At the DFT-r2SCAN level, orthorhombic CuPtO$_{3}$ in Cmmm, No. 65 (remark: elastically unstable) shows a second-order elastic constant C$_{11}$ of 329 GPa, a second-order elastic constant C$_{12}$ of 145 GPa, a second-order elastic constant C$_{13}$ of 118 GPa, a second-order elastic constant C$_{22}$ of 381 GPa, a second-order elastic constant C$_{23}$ of 166 GPa and a second-order elastic constant C$_{33}$ of 371 GPa.

At the DFT-r2SCAN level, tetragonal Ta$_{6}$WFe in I4/mmm, No. 139 shows a Fe-site μ$_{spin}$ magnitude (incl. SOC) of 1.79 Bohr magnetons.

According to DFT-r2SCAN, Rb2Be3S4 in Ibam has a nearest-neighbour bond length d(Be–S) of 2.13 Å and a nearest-neighbour bond length d(Rb–S) of 3.34 Å.

At the DFT-r2SCAN level, tetragonal Ti$_{5}$NiRh$_{4}$ in P4/mmm, No. 123 shows a volume scaling exponent of the magnetic moment of 2.24 and a bulk modulus B of 194 GPa.